1. tetragonal Al<sub>2</sub>AsBi in I-42d, #122: DFT-LDA lowest Γ-point phonon frequency excluding acoustic modes (imaginary reported as negative) 58.29 cm⁻¹
2. MgAlC in R-3m: r²SCAN+rVV10 formation enthalpy -0.08 eV/atom
3. monoclinic Cs<sub>2</sub>Ce<sub>2</sub>PuS<sub>6</sub> in C2/m, #12: r²SCAN+rVV10 DOS at E<sub>F</sub> with SOC 1.23 per eV per atom
4. orthorhombic BaYCuO<sub>3</sub> in Cmcm, #63: r²SCAN + spin-orbit coupling magnitude of the valence-band spin splitting 0.00 meV, linear spin-splitting coefficient for holes 0.00 eV Å, energy separation of the spin-split conduction bands 0.00 meV, conduction-band spin-splitting constant α 0.00 eV Å
5. orthorhombic Cs<sub>4</sub>Au<sub>2</sub>BiSb in Amm2, #38, at T = 300 K: r²SCAN+rVV10 median mean free path Λ of thermal energy carriers 7.2 nm, median speed of heat-carrying phonons 1.0 km s⁻¹, median lifetime of heat-carrying phonons 6.6 ps
6. cubic Y<sub>3</sub>Mg<sub>3</sub>Co in Fd-3m, #227: r2SCAN meta-GGA density of electronic states at ε<sub>F</sub> 0.81 per eV per atom
7. Fe3OF5 in C2/m: r²SCAN+U average Fe vibrational frequency ω<sub>av</sub> 230 cm⁻¹, average O vibrational frequency ω<sub>av</sub> 450 cm⁻¹, average F vibrational frequency ω<sub>av</sub> 283 cm⁻¹
8. tetragonal ordered Sn<sub>0.3</sub>Si<sub>0.7</sub> in I-4m2, #119, +3% strain applied along the [110] axis: DFT (PBEsol) lowest Γ-point phonon frequency excluding acoustic modes (imaginary reported as negative) 32.54 cm⁻¹
9. ε-Ti<sub>2</sub>N in P4<sub>2</sub>/mnm, #136: r2SCAN meta-GGA crystal density 4.95 g/cm³, decomposition energy ΔE<sub>d</sub> (compound minus competing phases) -52 meV atom⁻¹, cohesive energy E<sub>c</sub> 6.18 eV/atom, density of states at the Fermi level 0.45 per eV per atom [observed: density 4.913 g/cm³ (X-ray density)]
10. grossular garnet Ca<sub>3</sub>Al<sub>2</sub>Si<sub>3</sub>O<sub>12</sub>: r2SCAN meta-GGA bulk modulus B<sub>0</sub> 171 GPa [observed: bulk modulus 170 GPa (298 K, adiabatic)]
11. K2DyNpO6 in Fm-3m: r2SCAN meta-GGA (remark: 4f levels left out) energy above the convex hull 12 meV atom⁻¹, crystal density 6.17 g/cm³
12. inverse spinel NiIn<sub>2</sub>S<sub>4</sub> in Imma, #74: r2SCAN meta-GGA b-axis hole mass m<sub>h</sub>,b 0.57 m0, a-axis hole mass m<sub>h</sub>,a 0.95 m0, c-axis hole effective mass 15 m0
13. orthorhombic SrSnO<sub>3</sub> in Imma, #74, (100) in-plane biaxial strain of +1%: r2SCAN meta-GGA (remark: doubtful) direction-averaged hole mass m<sub>h</sub> (harmonic mean) 1.661 m0
14. monoclinic C<sub>14</sub>H<sub>10</sub>F<sub>4</sub>I<sub>2</sub>N<sub>6</sub> in P2<sub>1</sub>/c, #14: r²SCAN+rVV10 atomic volume 11.7 Å³/atom
15. tetragonal TaPt<sub>6</sub>Sn in P4/mmm, #123: r2SCAN meta-GGA nearest-neighbour spacing d(Pt–Pt) 2.76 angstrom, first-neighbor distance r(Ta–Pt) 2.76 angstrom, first-neighbor distance r(Pt–Sn) 2.82 angstrom
16. rhombohedral Cu3 Dy1 S3 in R-3, temperature: 300, doping: 20: r2SCAN meta-GGA complexity factor (p-type, 10²⁰ carriers/cm³, 300 K) 2.2, peak thermoelectric power factor (PF) for holes at 300 K with a constant relaxation time of 10 fs 7.8 μW/(cm K²), maximum p-type power factor along the best axis at 300 K (τ = 10 fs) 11.4 μW/(cm K²), thermoelectric power factor (PF) anisotropy ratio, best/worst axis, with hole doping optimised for the best axis (T = 300 K) 1.3